{"compound": "intermetallic Zr2Fe2Ga", "space_group": "P4/mbm, tetragonal", "method": "r2SCAN", "C11 [GPa]": 178, "C12 [GPa]": 58.2, "C13 [GPa]": 105, "C33 [GPa]": 136, "C44 [GPa]": 58.4, "C66 [GPa]": 56.9}
{"compound": "FeGe2O4", "space_group": "Imma, orthorhombic", "method": "r²SCAN+U", "C44 [GPa]": 85.0, "C55 [GPa]": 67.1, "C66 [GPa]": 21.1}
{"compound": "lanthanum yttrium titanium oxide (LaYTi2O6)", "space_group": "Pmc21, orthorhombic", "method": "r²SCAN+U", "C44 [GPa]": 76.7, "C55 [GPa]": 83.0, "C66 [GPa]": 83.6}
{"compound": "MnPF", "space_group": "P-1, triclinic", "method": "r2SCAN", "C11 [GPa]": 104, "C12 [GPa]": 53.3, "C13 [GPa]": 46.9, "C22 [GPa]": 88.6, "C23 [GPa]": 43.7, "C33 [GPa]": 72.8}
{"compound": "AgHg2InTe4", "space_group": "I-42m", "method": "r²SCAN+rVV10", "C11 [GPa]": 54.2, "C12 [GPa]": 38.6, "C13 [GPa]": 38.8, "C33 [GPa]": 53.7, "C44 [GPa]": 19.5, "C66 [GPa]": 19.4}
{"compound": "CuAlTeSe", "space_group": "Cc", "method": "r2SCAN", "C44 [GPa]": 40.1, "C55 [GPa]": 40.4, "C66 [GPa]": 19.2, "C15 [GPa]": -0.6, "C25 [GPa]": -0.1, "C35 [GPa]": -1.3}
{"compound": "Ca2MgAsP", "space_group": "Cmc21", "method": "r2SCAN", "C44 [GPa]": 30.9, "C55 [GPa]": 42.4, "C66 [GPa]": 38.2}
{"compound": "ordered Cs1.5Rb0.5NaAs", "space_group": "P3m1, trigonal", "method": "r²SCAN+rVV10", "C11 [GPa]": 29.1, "C12 [GPa]": 11.1, "C13 [GPa]": 10.0, "C33 [GPa]": 16.8, "C44 [GPa]": 10.3, "C14 [GPa]": 0.1}
{"compound": "C6H6IKO4S", "space_group": "P21/c, monoclinic", "method": "r²SCAN+rVV10", "C44 [GPa]": 9.9, "C55 [GPa]": 7.8, "C66 [GPa]": 7.6, "C15 [GPa]": -0.8, "C25 [GPa]": 1.0, "C35 [GPa]": -0.5}
{"compound": "TiAlSi", "space_group": "Cmcm", "method": "r2SCAN", "C11 [GPa]": 232, "C12 [GPa]": 59.2, "C13 [GPa]": 122, "C22 [GPa]": 239, "C23 [GPa]": 30.4, "C33 [GPa]": 269}
{"compound": "intermetallic Cr3NiRh12", "space_group": "P4/mmm, tetragonal", "method": "r2SCAN", "C11 [GPa]": 374, "C12 [GPa]": 174, "C13 [GPa]": 174, "C33 [GPa]": 374, "C44 [GPa]": 182, "C66 [GPa]": 183}
{"compound": "r-BS", "space_group": "R-3m", "method": "r²SCAN+rVV10", "C11 [GPa]": 316, "C12 [GPa]": 39.8, "C13 [GPa]": 7.3, "C33 [GPa]": 37.7, "C44 [GPa]": 12.7, "C14 [GPa]": -0.6}
{"compound": "AgCuGaF6", "space_group": "C2/c", "method": "r2SCAN", "C44 [GPa]": 15.3, "C55 [GPa]": 14.8, "C66 [GPa]": 19.4, "C15 [GPa]": 4.2, "C25 [GPa]": -9.8, "C35 [GPa]": -1.1}
{"compound": "indium aluminum fluoride (In2AlF9)", "space_group": "P321, trigonal", "method": "r2SCAN", "C11 [GPa]": 102, "C12 [GPa]": 10.0, "C13 [GPa]": 67.2, "C33 [GPa]": 130, "C44 [GPa]": 80.9, "C14 [GPa]": -40.7}
{"compound": "La3Fe2P2N3", "space_group": "I4/mmm, tetragonal", "method": "r2SCAN", "C11 [GPa]": 273, "C12 [GPa]": 103, "C13 [GPa]": 85.5, "C33 [GPa]": 320, "C44 [GPa]": 88.1, "C66 [GPa]": 108}
{"compound": "intermetallic Zr5NbRu6", "space_group": "Immm, orthorhombic", "method": "r2SCAN", "C44 [GPa]": 70.0, "C55 [GPa]": 113, "C66 [GPa]": 69.2}
{"compound": "intermetallic ScZrCu6", "space_group": "Pmm2, orthorhombic", "method": "r2SCAN", "C44 [GPa]": 47.8, "C55 [GPa]": 23.7, "C66 [GPa]": 40.9}
{"compound": "yttrium zinc germanide (Y2ZnGe)", "space_group": "P21/m, monoclinic", "method": "r2SCAN", "C46 [GPa]": 7.3}
{"compound": "K2ZnP2O7", "space_group": "P42/mnm, tetragonal", "method": "r2SCAN", "C11 [GPa]": 104, "C12 [GPa]": 45.5, "C13 [GPa]": 25.4, "C33 [GPa]": 78.9, "C44 [GPa]": 22.8, "C66 [GPa]": 37.1}
{"compound": "C20H24N2O14Rb2", "space_group": "P-1, triclinic", "method": "r²SCAN+rVV10", "C11 [GPa]": 38.9, "C12 [GPa]": 13.2, "C13 [GPa]": 18.9, "C22 [GPa]": 22.6, "C23 [GPa]": 14.8, "C33 [GPa]": 42.0}
{"compound": "zinc nickel iridium oxide (Zn2NiIrO6)", "space_group": "P21/c, monoclinic", "method": "r²SCAN+U", "C11 [GPa]": 277, "C12 [GPa]": 129, "C13 [GPa]": 122, "C22 [GPa]": 326, "C23 [GPa]": 134, "C33 [GPa]": 253}
{"compound": "tin tungsten oxide (Sn2WO5)", "space_group": "P21/c, monoclinic", "method": "r²SCAN+rVV10", "C44 [GPa]": 18.4, "C55 [GPa]": 26.3, "C66 [GPa]": 5.0, "C15 [GPa]": -10.1, "C25 [GPa]": -5.3, "C35 [GPa]": -12.0}
{"compound": "AlW3O8", "space_group": "P-1", "method": "r²SCAN+U", "C44 [GPa]": 142, "C55 [GPa]": 139, "C66 [GPa]": 99.7, "C14 [GPa]": -15.1, "C15 [GPa]": 37.0, "C16 [GPa]": -20.2}
{"compound": "Ca(OH)2", "space_group": "C2/c, monoclinic", "method": "r2SCAN", "C11 [GPa]": 85.7, "C12 [GPa]": 43.1, "C13 [GPa]": 37.7, "C22 [GPa]": 106, "C23 [GPa]": 30.3, "C33 [GPa]": 95.6}
{"compound": "intermetallic Sc3Pd2Ag", "space_group": "P4/mmm, tetragonal", "method": "r2SCAN", "C11 [GPa]": 151, "C12 [GPa]": 90.4, "C13 [GPa]": 86.0, "C33 [GPa]": 149, "C44 [GPa]": 40.8, "C66 [GPa]": 41.6}
{"compound": "intermetallic Zr3MoAl8", "space_group": "R3m, rhombohedral", "method": "r2SCAN", "C11 [GPa]": 257, "C12 [GPa]": 65.3, "C13 [GPa]": 70.3, "C33 [GPa]": 250, "C44 [GPa]": 98.8, "C14 [GPa]": 4.3}
{"compound": "K9Y3Si12O32F2", "space_group": "P-1, triclinic", "method": "r2SCAN", "C11 [GPa]": 112, "C12 [GPa]": 29.1, "C13 [GPa]": 32.7, "C22 [GPa]": 108, "C23 [GPa]": 42.8, "C33 [GPa]": 111}
{"compound": "Y8NiSe3S4", "space_group": "R-3m, rhombohedral", "method": "r2SCAN", "C11 [GPa]": 139, "C12 [GPa]": 42.9, "C13 [GPa]": 58.2, "C33 [GPa]": 128, "C44 [GPa]": 65.0, "C14 [GPa]": -20.5}
{"compound": "palladium platinum germanide (Pd2PtGe4)", "space_group": "C2/m, monoclinic", "method": "r2SCAN", "C11 [GPa]": 268, "C12 [GPa]": 92.8, "C13 [GPa]": 87.3, "C22 [GPa]": 132, "C23 [GPa]": 104, "C33 [GPa]": 207}
{"compound": "As2S5", "space_group": "Fdd2, orthorhombic", "method": "r²SCAN+rVV10 and r²SCAN", "C44 [GPa]": 2.1, "C55 [GPa]": 3.4, "C66 [GPa]": 16.7}
{"compound": "manganese chromium tin oxide (MnCr2SnO6)", "space_group": "R3, rhombohedral", "method": "r²SCAN+U and HSE06", "C15 [GPa]": 0.4}
{"compound": "lanthanum manganese selenide (La4MnSe7)", "space_group": "Cm, monoclinic", "method": "r²SCAN+rVV10", "C46 [GPa]": 2.4}